DFT results

AgLa (space group Pm3̄m) / DFT (PBEsol) / unit cell volume (2 atoms): 52.85 Å³
Au₃W (space group Pmmm) / PET-OMAD-S (machine-learned potential) / unit cell volume: 65.76 Å³ / number of atoms in the cell: 4
Fr4Ca3H10 (space group I4/mmm) / r2SCAN meta-GGA / unit cell volume: 740.9 Å³ / number of atoms in the cell: 34 / volume per atom: 21.79 Å³
Cd₄RbAs₃ (space group C2/m) / DFT (PBE) / unit cell volume (16 atoms): 451.1 Å³
InZnPS (space group R3m) / r²SCAN+rVV10 / conventional cell volume (hexagonal axes): 272.0 Å³ / number of atoms in the cell: 12
Al₂Cd₄AgIr (space group R3m) / DFT (PBE) / volume of the unit cell (hexagonal axes, Z = 3): 490.9 Å³
WZrB₄ (space group Immm) / DFT-LDA / unit cell volume (Z = 2): 109.5 Å³
ScPS₄ (space group P1̄) / rev-vdW-DF2 / unit cell volume (Z = 2): 259.8 Å³
C4H6Se2 (space group Fdd2) / PET-OMAD-S+D3(BJ) (machine-learned potential) / volume of the unit cell: 1157 Å³ / number of atoms in the cell: 96 / volume per atom: 12.06 Å³
SrCdTi2N4 (space group P4mm) / HSE06 hybrid DFT / unit cell volume: 109.2 Å³ / number of formula units Z: 1
Bi₂Se₂ICl (space group Cm) / PET-MAD-S 1.6+D3(BJ) (machine-learned potential) / volume of the unit cell: 781.7 Å³ / number of atoms in the cell: 24
Ga₂Co₂Sr (space group Fddd) / DFT (PBEsol) / volume of the conventional unit cell (Z = 8): 708.5 Å³